Calculated properties

When ZnV₄S₈ (#216) is calculated with r2SCAN, the per-atom electron population of the occupied Zn(3d) states is 10, the normalized first moment of the occupied Zn 3d projected density of states about the VBM is -6.47 eV, the per-atom electron population of the occupied V(3d) states is 3.7, the normalized first moment of the occupied V 3d projected density of states about the VBM is -2.19 eV, the per-atom electron population of the occupied S(3p) states is 4.6 and the normalized first moment of the occupied S 3p projected density of states about the VBM is -3.03 eV.